Calculated properties

We ran r²SCAN+rVV10 on Cs7Tl2Bi3Sb6 [R3m] and found that its volume of the conventional unit cell (hexagonal axes, Z = 3) is 2210 Å³.
We ran rigid-ion Morse (force field) on GeSi3O8 [P3] and found that its volume of the conventional unit cell is 211.5 Å³ and its number of formula units Z is 1.
When Hf2Nb2Fe4Ge3Si4 [I4/mmm] is calculated with r²SCAN, the volume of the conventional unit cell (Z = 4) is 852.0 Å³.
We ran GGA-PBE on TbFe3Ge9 [R32] and found that its volume of the conventional unit cell (hexagonal axes, Z = 6) is 1303 Å³ and its volume per atom is 16.70 Å³.
When SrTcSi [P4/nmm] is calculated with GGA-PBE, the volume of the conventional unit cell is 151.3 Å³ and the number of atoms in the cell is 6.
When MgTlO6Br [P312] is calculated with SevenNet-0 (machine-learned potential), the volume of the conventional unit cell is 111.6 Å³, the number of formula units Z is 1 and the volume per atom is 12.40 Å³.
We ran PET-OMat-S (machine-learned potential) on AuNiIn2 [P3m1] and found that its volume of the conventional unit cell (Z = 1) is 80.25 Å³.
When Pd2CdHg3Al2 [Pm] is calculated with GGA-PBEsol, the volume of the conventional unit cell is 149.5 Å³ and the number of formula units Z is 1.